Computed values

With r2SCAN, we obtain for Nd2AlO3N (space group I4mm) an effective mass of holes in the a–b plane of 0.46 m_0 and an effective hole mass along the crystallographic c axis of 27 m_0.

With r2SCAN+rVV10, we obtain for Ga2Ba5Se8 (space group Cmce, #64) an effective hole mass along the crystallographic c axis of 0.56 m_0, a hole effective mass along b of 4.4 m_0 and an effective hole mass parallel to a of 13 m_0.

Calculations on MnPuI6 (space group P-31m) with r2SCAN+U+rVV10 yield an effective mass of holes in the a–b plane of 2.3 m_0 and an effective hole mass along the crystallographic c axis of 3.2 m_0.

With r2SCAN+rVV10, we obtain for Rb2CaBe2Se4 (space group C2/m) a hole effective mass along b of 0.31 m_0, a mh at 14° to the (100) plane normal of 6.9 m_0 and a hole effective mass at 14° from the c axis of 15 m_0.

Calculations on Ca2BaSbP (space group P4mm, #99) with r2SCAN+rVV10 yield an effective mass of holes in the a–b plane of 1.5 m_0 and an effective hole mass along the crystallographic c axis of 3.5 m_0.

With r2SCAN, we obtain for PuYNa2O6 (space group R3, #146) an effective mass of holes in the a–b plane of 4.3 m_0 and an effective hole mass along the crystallographic c axis of 3.8 m_0.

Calculations on C15H24CrN3 (space group R3, #146) with r2SCAN+rVV10 yield an effective hole mass along the crystallographic c axis of 18 m_0.

With r2SCAN+U, we obtain for VTaCa2O6 (space group P-1, #2) a valence-band hole effective mass at an angle of 3° to the reciprocal axis c* of 6.0 m_0, a hole effective mass at 3° from [110] of 7.2 m_0 and a [1−10] hole mass of 15 m_0.

Calculations on Gd2Ge2O7 (space group P-1, #2) with r2SCAN yield a hole mass 18° off the (010) normal of 6.0 m_0 and a valence-band hole effective mass at an angle of 16° to a of 9.8 m_0.

With r2SCAN, we obtain for MoMg2SrN4 (space group Pmn21, #31) an effective hole mass parallel to a of 1.4 m_0, an effective hole mass along the crystallographic c axis of 3.1 m_0 and a hole effective mass along b of 3.7 m_0.

With r2SCAN, we obtain for Cr2YS4 (space group Imma, #74) an effective hole mass parallel to a of 0.49 m_0 and a hole effective mass along b of 0.54 m_0.

Calculations on C4H8F4O2Te (space group C2/c, #15) with r2SCAN+rVV10 yield a hole effective mass at 24° from [101] of 1.6 m_0, a hole effective mass at 14° from [10−1] of 1.9 m_0 and a hole effective mass along b of 4.2 m_0.

Calculations on BaInP (space group P3m1) with r2SCAN+rVV10 yield an effective mass of holes in the a–b plane of 0.71 m_0 and an effective hole mass along the crystallographic c axis of 0.15 m_0.

Calculations on Sn2SeS3 (space group Pmn21, #31) with r2SCAN+rVV10 yield an effective hole mass parallel to a of 0.26 m_0, an effective hole mass along the crystallographic c axis of 2.3 m_0 and a hole effective mass along b of 14 m_0.

With r2SCAN+rVV10, we obtain for C26H34N8NiO6S2 (space group P-1) a mh* (5° from b) of 30 m_0.

With r2SCAN, we obtain for BaGa2O7B2 (space group R32, #155) an effective mass of holes in the a–b plane of 34 m_0 and an effective hole mass along the crystallographic c axis of 12 m_0.